First-principles data

DFT (LDA) gives the Cu-Mn-Ga compound Cu2MnGa in No. 225 (spins parallel) (remark: doubtful) a net moment of 0.8 μB per atom.
DFT (r2SCAN) gives V10Ge7 in P-31m a net moment of 0.1 μB per atom.
DFT (r2SCAN) predicts that the lanthanum titanium oxide La5Ti2O12 in No. 12 has a net moment of 0.1 μB per atom.
DFT (r2SCAN) predicts that Ni5Al6O14 in Cmmm has a net moment of 0.0 μB per atom.
DFT (r2SCAN) predicts that La2Zr3Ge4 in Pnma has a net moment of 0.2 μB per atom.
r²SCAN+rVV10 gives the sodium manganese titanium telluride Na3MnTi2Te6 in No. 12 a net moment of 0.5 μB per atom.
r²SCAN+rVV10 predicts that C10H10Cl4CuN2S in No. 2 has a net moment of 0.0 μB per atom.
r²SCAN+U gives CoFeO5P in No. 62 a net moment of 0.0 μB per atom.